crystal	symmetry	theory	result
CuFeBr4	Cmmm	GGA-PBEsol	cell volume V 288.3 Å³; number of formula units Z 2; volume per atom 24.02 Å³
Zr3Ir2PdAl3	P-62m	LDA	cell volume V 150.3 Å³; number of atoms in the cell 9
GeBi3SbS7	P3m1, No. 156	optB88-vdW	cell volume V 302.4 Å³; number of formula units Z 1
BTeS	P-1, No. 2	LDA	cell volume V 142.4 Å³; number of formula units Z 2; volume per atom 23.73 Å³
BaCu2SiP3	Ama2, No. 40	r²SCAN	cell volume V (Z = 4) 544.6 Å³
SrMgZnSb2O8	P3, No. 143	MS2	cell volume V 224.8 Å³; number of formula units Z 1; volume per atom 17.29 Å³
ordered Mg0.5Cd0.5Te	R3m, No. 160	PET-OMAD-S (machine-learned potential)	cell volume V (hexagonal axes, 12 atoms) 405.3 Å³
antiperovskite CdCNi3	-	GGA-PBE	cell volume V 57.54 Å³; number of formula units Z 1
RuSiO5	P21, No. 4	r²SCAN+rVV10	cell volume V 847.0 Å³; number of atoms in the cell 70; volume per atom 12.10 Å³
Na2CO3	C2/m	GGA-PBE	cell volume V (Z = 4) 287.3 Å³; volume per atom 11.97 Å³
Sc2WC2	C2/c, No. 15	r²SCAN	cell volume V 279.6 Å³; number of atoms in the cell 20
LiScSn2O6	R3, No. 146	r²SCAN	cell volume V (hexagonal axes, 30 atoms) 343.9 Å³
Sc2SiS	I41/amd, No. 141	r²SCAN	cell volume V 306.7 Å³; number of formula units Z 4; volume per atom 19.17 Å³
SrMgHg2In2	P-3m1, No. 164	r²SCAN	cell volume V 157.1 Å³; number of atoms in the cell 6
TaWTi2	Fm-3m	PET-MAD-S 1.6 (machine-learned potential)	cell volume V (16 atoms) 266.9 Å³
CsAuF3	I4/mmm, No. 139	r²SCAN+rVV10	cell volume V 393.2 Å³; number of formula units Z 4
RbK3O	Cmcm, No. 63	GGA-PBEsol	cell volume V (20 atoms) 1069 Å³
SbB3O6	C2, No. 5	r²SCAN+D4	cell volume V 216.0 Å³; number of atoms in the cell 20; volume per atom 10.80 Å³
ordered TiI2.5Br0.5	Amm2, No. 38	r²SCAN+D3(BJ)	cell volume V (16 atoms) 554.4 Å³; volume per atom 34.65 Å³
Li10Zn2O7	Amm2, No. 38	r²SCAN	cell volume V (38 atoms) 346.6 Å³
HfSnSe2S2	Cm, No. 8	MACE-MPA-0+D3(BJ) (machine-learned potential)	cell volume V 562.7 Å³; number of formula units Z 4
vacancy-ordered double perovskite Cs2PdBr6	Fm-3m	r²SCAN	cell volume V (Z = 4) 1250 Å³; volume per atom 34.73 Å³
ZrWC2	R-3m, No. 166	r²SCAN	cell volume V (hexagonal axes, Z = 3) 137.8 Å³
ordered ScMg0.5Zn0.5Pt2	R-3m, No. 166	r²SCAN	cell volume V (hexagonal axes, 24 atoms) 390.0 Å³
RbNaIn2Te4	I422, No. 97	r²SCAN	cell volume V 558.1 Å³; number of formula units Z 2
ordered Hg0.75Zn0.25Te	I-42m, No. 121	r²SCANh	cell volume V (16 atoms) 533.1 Å³; volume per atom 33.32 Å³
SiSSe	P3m1	r²SCAN+D3(BJ)	cell volume V 59.19 Å³; number of atoms in the cell 3; volume per atom 19.73 Å³
YLi2B2C	I4/mmm, No. 139	GGA-PBE	cell volume V 154.5 Å³; number of atoms in the cell 12
infinite-layer GdNiO2	-	r²SCAN	cell volume V 47.58 Å³; number of atoms in the cell 4; volume per atom 11.90 Å³
InSi6	P-3m1, No. 164	r²SCAN	cell volume V 1641 Å³; number of atoms in the cell 77
W2PtIr	Amm2, No. 38	GGA-PBEsol	cell volume V 239.2 Å³; number of atoms in the cell 16
ordered Hf0.5Zr1.5Au3In3	I-42m, No. 121	GGA-PBE	cell volume V (32 atoms) 655.1 Å³